Er2TeS (R-3m) / PBEsol / theoretical E_gap 0.00 eV
C10H9N3O2 (P-1) / HSE06 / theoretical E_gap 2.69 eV
LiCaCd2F8 (Pmmm) / HSE06 / theoretical E_gap 0.00 eV
cesium tetrafluoromanganate(II) (Cs2MnF4) (I4/mmm) / HSE06 (remark: not the ground state) / theoretical E_gap 4.49 eV